First-principles data

compound  space group  system  method  average surface energy of the two slab faces [J/m^2]  azimuthally averaged mean surface stress (tensile > 0) [N/m]
GaSr2Si3(001)  No. 25  terminated by a half layer of Sr, with Ga beneath and, on the other side, terminated by a half layer of Sr, with Si, Si, Sr and Si beneath  r2SCAN  0.77  0.9
Ca5Ag2Ga  I4/mcm  (101) surface, ending in Ca over Ca and Ag and, on the other side, ending in Ca over Ag  r2SCAN  0.69  0.6